DFT results

AlB₃As₄ (space group No. 215) by RPBE+D3 → unit-cell volume (Z = 1) 129.8 Å³
Ni₅SnSb (space group No. 123) by GGA-PBEsol → cell volume V (Z = 1) 96.06 Å³